Simulation summary

Task: estimate the DFT (PBEsol) result for CsCl-type NiGa.
Answer: volume of the conventional unit cell 23.72 Å³, number of atoms in the cell 2 and volume per atom 11.86 Å³

Task: estimate the DFT (PBE) result for CuPt-ordered GaP0.5As0.5.
Answer: volume of the conventional unit cell (hexagonal axes) 267.0 Å³ and number of atoms in the cell 12

Task: estimate the vdW-DF3-opt1 result for NiAs-type NbS.
Answer: volume of the conventional unit cell (4 atoms) 61.43 Å³

Task: estimate the PET-OMat-S (machine-learned potential) result for Ga3As2Sb (Imm2).
Answer: volume of the conventional unit cell (12 atoms) 309.4 Å³

Task: estimate the CHGNet 0.3.0 (machine-learned potential) result for Tl2SnF6 (P-3m1).
Answer: volume of the conventional unit cell 168.1 Å³ and number of atoms in the cell 9

Q: What does PET-OMAD-S (machine-learned potential) give for Ti2Si (Immm) (remark: doubtful: it relaxed to a cell whose proportions differ from the given one's by over 8%)?
A: The volume of the conventional unit cell is 89.86 Å³ and the number of formula units Z is 2.

Task: estimate the SevenNet-0 (machine-learned potential) result for Fe3NiB4 (Pmn21).
Answer: volume of the conventional unit cell (Z = 2) 127.2 Å³

Q: What does HSE06 hybrid DFT give for Ba2MgB3C3O9N3 (R3)?
A: The volume of the conventional unit cell (hexagonal axes) is 728.9 Å³ and the number of formula units Z is 3.

Task: estimate the r2SCAN meta-GGA result for InGaS3 (C2/m).
Answer: volume of the conventional unit cell 429.6 Å³, number of atoms in the cell 20 and volume per atom 21.48 Å³

Task: estimate the mBEEF result for ScIrSn (F-43m).
Answer: volume of the conventional unit cell 251.9 Å³, number of formula units Z 4 and volume per atom 21.00 Å³

Task: estimate the r2SCAN meta-GGA result for AlB2-type WB2.
Answer: volume of the conventional unit cell 26.25 Å³ and number of formula units Z 1

Task: estimate the N12 result for SrCa3SiGe (Pm).
Answer: volume of the conventional unit cell (12 atoms) 330.5 Å³